{"formula": "rhombohedral MgNiGa4O8", "sg": "#160", "xc": "r2SCAN+U and HSE06", "strongest infrared line [cm-1]": 377, "strongest infrared line's intensity [km/mol]": 3271, "total infrared intensity [km/mol]": 8531, "highest polar longitudinal frequency [cm-1]": 720}
{"formula": "triclinic BiMn(BO3)2", "sg": "#2", "xc": "r2SCAN+U and HSE06", "strongest infrared line [cm-1]": 1160, "strongest infrared line's intensity [km/mol]": 3283, "total infrared intensity [km/mol]": 10869, "highest polar longitudinal frequency [cm-1]": 1386}
{"formula": "rhombohedral Sc3CrO6", "sg": "#148", "xc": "r2SCAN+U and HSE06", "strongest infrared line [cm-1]": 404, "strongest infrared line's intensity [km/mol]": 1523, "total infrared intensity [km/mol]": 9925, "highest polar longitudinal frequency [cm-1]": 756}
{"formula": "CrPSe4", "sg": "C2/m", "xc": "r2SCAN+rVV10 and PBEsol+U", "strongest infrared line [cm-1]": 394, "strongest infrared line's intensity [km/mol]": 561, "total infrared intensity [km/mol]": 1258, "highest polar longitudinal frequency [cm-1]": 465}
{"formula": "orthorhombic CuRhSnS4", "sg": "#74", "xc": "DFT (r2SCAN)", "strongest infrared line [cm-1]": 267, "strongest infrared line's intensity [km/mol]": 159, "total infrared intensity [km/mol]": 946, "highest polar longitudinal frequency [cm-1]": 386}
{"formula": "monoclinic Ca3B2S6", "sg": "#15", "xc": "DFT (r2SCAN)", "strongest infrared line [cm-1]": 875, "strongest infrared line's intensity [km/mol]": 980, "total infrared intensity [km/mol]": 5019, "highest polar longitudinal frequency [cm-1]": 904}
{"formula": "Bi2CuO4", "sg": "I4cm", "xc": "r2SCAN and HSE06", "strongest infrared line [cm-1]": 486, "strongest infrared line's intensity [km/mol]": 1999, "total infrared intensity [km/mol]": 5015, "highest polar longitudinal frequency [cm-1]": 644}
{"formula": "monoclinic AuInS", "sg": "#14", "xc": "DFT (r2SCAN)", "strongest infrared line [cm-1]": 272, "strongest infrared line's intensity [km/mol]": 298, "total infrared intensity [km/mol]": 987, "highest polar longitudinal frequency [cm-1]": 306}
{"formula": "double perovskite Sr2TmRuO6", "xc": "r2SCAN and HSE06", "strongest infrared line [cm-1]": 538, "strongest infrared line's intensity [km/mol]": 2170, "total infrared intensity [km/mol]": 12190, "highest polar longitudinal frequency [cm-1]": 740}
{"formula": "Magnéli phase V6O11", "xc": "r2SCAN+U and HSE06", "strongest infrared line [cm-1]": 615, "strongest infrared line's intensity [km/mol]": 1491, "total infrared intensity [km/mol]": 21826, "highest polar longitudinal frequency [cm-1]": 827}
{"formula": "orthorhombic Hg2ZnS3", "sg": "#36", "xc": "DFT (r2SCAN)", "strongest infrared line [cm-1]": 199, "strongest infrared line's intensity [km/mol]": 592, "total infrared intensity [km/mol]": 2071, "highest polar longitudinal frequency [cm-1]": 315}
{"formula": "monoclinic CaAgBiS3", "sg": "#11", "xc": "DFT (r2SCAN)", "strongest infrared line [cm-1]": 155, "strongest infrared line's intensity [km/mol]": 775, "total infrared intensity [km/mol]": 3455, "highest polar longitudinal frequency [cm-1]": 276}
{"formula": "monoclinic BaMgP2O7", "sg": "#14", "xc": "DFT (r2SCAN)", "strongest infrared line [cm-1]": 1153, "strongest infrared line's intensity [km/mol]": 768, "total infrared intensity [km/mol]": 6923, "highest polar longitudinal frequency [cm-1]": 1226}
{"formula": "Pr(SO4)Cl", "sg": "P21/c", "xc": "DFT (r2SCAN)", "strongest infrared line [cm-1]": 1150, "strongest infrared line's intensity [km/mol]": 889, "total infrared intensity [km/mol]": 4781, "highest polar longitudinal frequency [cm-1]": 1287}
{"formula": "La2MgNiO6", "sg": "R-3", "xc": "r2SCAN+U", "strongest infrared line [cm-1]": 627, "strongest infrared line's intensity [km/mol]": 1681, "total infrared intensity [km/mol]": 7716, "highest polar longitudinal frequency [cm-1]": 699}
{"formula": "AgMg3(CO3)4", "sg": "C2", "xc": "r2SCAN and HSE06", "strongest infrared line [cm-1]": 1401, "strongest infrared line's intensity [km/mol]": 4085, "total infrared intensity [km/mol]": 16751, "highest polar longitudinal frequency [cm-1]": 1585}